Computed values

We ran r2SCAN+U on orthorhombic AlFePbCaO5 (space group P2_12_12_1) and found that its density is 5.91 g/cm³ and its energy above competing phases is 57 meV/atom.
We ran r2SCAN on monoclinic Al5Si (space group Cm) and found that its volume is 15.6 Å³ per atom.
We ran the study of a defect in HSE06 (with r2SCAN's lattice and size correction) on the point defect Sb(Te) in monoclinic Bi2W3O16Te2 (space group C2/c) and found that its defect's donor level by HSE06, below the conduction-band bottom is 2.89 eV, its defect's acceptor level by HSE06, above the valence-band top is 1.44 eV and its defect's deepest level by HSE06, from the nearer band edge is 1.44 eV.
We ran r2SCAN on orthorhombic Ir2DyB2 (space group Fddd) and found that its formation energy is -0.85 eV per atom.
When P4mm BaTiO3(100) on Fm-3m LiF(100) is calculated with r2SCAN+rVV10, the work of separation is 1.32 J/m² and the shortest distance across is 2.10 Å.
When MgF2(101)/tetragonal MoO2(100) is calculated with r2SCAN+rVV10 (remark: an idealized interface; this method failed its lab check), the inverse interface capacitance with frozen ions is 2.5 m²/F and the added equivalent oxide thickness with frozen ions is 0.9 Å.
When cubic PdMn3C (space group Pm-3m) is calculated with r2SCAN (remark: not the ground state), the density of states within about 0.2 eV of the Fermi level is 0.775 states/eV per atom, the spin polarisation near the Fermi level is -65.14 % and the largest spin moment on one atom is 3.487 μB.
When Ra5SrS6 (space group C2/m) is calculated with r2SCAN+rVV10, the formation energy is -2.30 eV per atom.
When monoclinic PdTa2S6 (space group C2/m) is calculated with rVV10, the density of states within about 0.4 eV of the Fermi level is 0.135 states/eV per atom.
When the neutral point defect H(i) in monoclinic Ni3Pt4CoSi4 (space group Pm) (24-atom supercell) is calculated with r2SCAN, the density of states within about 0.4 eV of the Fermi level is 0.241 states/eV per atom.
When rhombohedral ScMgS2 (space group R-3m) is calculated with PET-OMAD-S (machine-learned potential), the lowest optical phonon at the zone centre (negative if imaginary) is 203.8 cm⁻¹.
When monoclinic Ga3AsSe3 (space group Cm) is calculated with HSE06, the calculated least direct gap is 1.36 eV and the calculated band gap with spin-orbit coupling is 1.31 eV. In the lab, Ga2.25As0.75Se2.25 (alloy, sphalerite, F-43m) shows a band gap of 1.7 eV (conductivity and Hall vs temperature).